Calculated properties

K2S, K migration by the vacancy mechanism, antifluorite, charge -1 | CCSD(T) embedded in RPA+ (remark: not checked against measurements) | activation energy for one nearest-neighbor hop (3.70 Å): 0.30 eV